First-principles data

We ran r2SCAN on Ag$_{4}$Mg$_{2}$Sr$_{3}$ (C2/m, monoclinic) and found that its orbital-resolved DOS at E$_{F}$ for Sr 4d (eV⁻¹ per Sr atom) is 0.66 and its orbital-resolved DOS at E$_{F}$ for Ag 4d (eV⁻¹ per Ag atom) is 0.027.
When ZnPt$_{12}$Ni$_{3}$ (P4/mmm, tetragonal) is calculated with r2SCAN, the orbital-resolved DOS at E$_{F}$ for Ni 3d (eV⁻¹ per Ni atom) is 1.90, the orbital-resolved DOS at E$_{F}$ for Pt 5d (eV⁻¹ per Pt atom) is 1.00 and the orbital-resolved DOS at E$_{F}$ for Zn 3d (eV⁻¹ per Zn atom) is 0.010.
We ran r2SCAN on Rh2IrGe4 (C2/m) and found that its orbital-resolved DOS at E$_{F}$ for Rh 4d (eV⁻¹ per Rh atom) is 0.37, its orbital-resolved DOS at E$_{F}$ for Ir 5d (eV⁻¹ per Ir atom) is 0.32, its orbital-resolved DOS at E$_{F}$ for Ge 4s (eV⁻¹ per Ge atom) is 0.032 and its orbital-resolved DOS at E$_{F}$ for Ge 4p (eV⁻¹ per Ge atom) is 0.28.
When Pt$_{4}$CoFe$_{3}$ (Pmma, orthorhombic) is calculated with r2SCAN, the orbital-resolved DOS at E$_{F}$ for Fe 3d (eV⁻¹ per Fe atom) is 0.80, the orbital-resolved DOS at E$_{F}$ for Co 3d (eV⁻¹ per Co atom) is 0.63 and the orbital-resolved DOS at E$_{F}$ for Pt 5d (eV⁻¹ per Pt atom) is 0.25.